HISS gives Al₅Pt₂Ta (space group I4/mmm) a unit cell volume (16 atoms) of 242.9 Å³ and a volume per atom of 15.18 Å³.